Simulation summary

| Compound | Symmetry | Method | Result |
|---|---|---|---|
| MnP-type platinum silicide | - | WC | volume of the conventional unit cell 120.8 Å³; number of atoms in the cell 8; volume per atom 15.10 Å³ |
| Zr₂I₂BrCl | P1 | HSE06+D3(BJ) | volume of the conventional unit cell (12 atoms) 325.6 Å³ |